Ba₂BiUSe₆ (space group P2₁/c, monoclinic) by r2SCAN+rVV10 -> mean Bader charge (Ba) 1.49 e, mean Bader charge (Bi) 1.22 e, mean Bader charge (U) 1.97 e, mean Bader charge (Se) -1.03 e
Ag₃Pt₃Te₈ (space group R3̄m, rhombohedral) by r2SCAN+rVV10 -> mean Bader charge (Ag) 0.09 e, mean Bader charge (Pt) -0.36 e, mean Bader charge (Te) 0.10 e